Cs<sub>2</sub>KYAs<sub>2</sub> (cesium potassium yttrium arsenide) in Ibam; r2SCAN+rVV10; quadrupole coupling size (K): 4.40 MHz; highest NQR line (K): 2.26 MHz; field gradient Vzz (Y): -6.17 ×10²¹ V/m²; field gradient's asymmetry (Y): 0.14; field gradient Vzz (As): 5.41 ×10²¹ V/m²; field gradient's asymmetry (As): 0.02
Li<sub>2</sub>TaNbO<sub>6</sub> (lithium tantalum niobium oxide) in R3, Li<sub>Nb</sub>; r2SCAN, against HSE06's band edges; defect's donor level, below the conduction-band bottom: 3.41 eV; defect's acceptor level, above the valence-band top: 1.97 eV; defect's deepest level, from the nearer band edge: 1.97 eV
Ca<sub>4</sub>Au<sub>3</sub>Si (calcium gold silicide) in Pmm2; r2SCAN meta-GGA; plasma frequency: 3.34 eV; rms Fermi velocity: 4.52 ×10⁵ m/s; resistivity times mean free path: 21.6 ×10⁻¹⁶ Ω m²; lowest plasma frequency: 2.48 eV; highest plasma frequency: 4.06 eV; resistivity times mean free path along best axis: 14.2 ×10⁻¹⁶ Ω m²
HZO (HfZrO<sub>4</sub>) in Pc, La<sub>Zr</sub>–W<sub>Hf</sub> center, chemically ordered alloy; PBE0 (remark: some electrons of La_Zr–W_Hf(-4) may be the host's own); transition level above valence band (-3/-4): 5.56 eV
Li<sub>4</sub>CoH<sub>6</sub> (lithium cobalt hydride) in P4/mnc; r2SCAN meta-GGA; mean Bader basin volume (Li): 3.6 Å³; mean Bader basin volume (Co): 11.8 Å³; mean Bader basin volume (H): 10.8 Å³
CoAl<sub>2</sub>Se<sub>4</sub> (cobalt aluminum selenide) in Pna2<sub>1</sub>; r2SCAN+rVV10; density: 4.32 g/cm³; energy above competing phases: 9 meV/atom; cohesive energy: 4.12 eV/atom
Ca3Pd8Sb in R3m; r2SCAN meta-GGA; states at Fermi level with spin-orbit coupling: 0.61 per eV per atom
NbIrCuAl intermetallic in F-43m; PET-OMat-S+D3(BJ) (machine-learned potential); lowest optical phonon at the zone centre (negative if imaginary): 108.2 cm⁻¹